Within r2SCAN+U, Ba$_{15}$PbCu$_8$W$_8$O$_{48}$ [Pm] is found to have a total spin moment of 0.00 μB per formula unit. Ta$_5$Ge$_3$ [I4/mcm] was studied in DFT (PBEsol), where its total spin moment equals 0.00 μB per formula unit.